Simulation summary

Within DFT-r2SCAN, VIrSi [P-6m2] is found to have an interband imaginary permittivity ε″ at 0.5 eV of 23, an interband imaginary permittivity ε″ at 0.75 eV of 28, an interband imaginary permittivity ε″ at 1 eV of 35, an interband imaginary permittivity ε″ at 1.25 eV of 20, an interband imaginary permittivity ε″ at 1.5 eV of 26 and an interband imaginary permittivity ε″ at 2 eV of 21.
Within DFT-r2SCAN, Pt5AuSi [P4/mmm] is found to have an interband imaginary permittivity ε″ at 3 eV of 10 and an interband imaginary permittivity ε″ at 5 eV of 6.4.